Simulation summary

crystal	symmetry	system	theory	remark	formation energy [eV/atom]
ZrVTe4	P-3m1	superlattice with 2/2 periodicity	LDA	doubtful: it includes the strain energy of another functional's geometry	-0.5
As6O6S2	P-1	-	r²SCAN	-	-0.8
PbSn2HgTe4	Imma	Imma ordering, 62% unlike pairs	HSE06	doubtful: it includes the strain energy of another functional's geometry	-0.2
Nb3Zn2N	P4_132	-	r²SCAN	-	-0.7
HfNiSi	Pnma	-	r²SCAN	-	-0.9
ZrTiNi	P4/nmm	-	r²SCAN	-	-0.3
bismuth oxyfluoride (BiOF)	P6_3mc	-	RPA@r2SCAN	-	-1.8
NbVCN	P-6m2	-	AM05	doubtful: it includes the strain energy of another functional's geometry	-0.7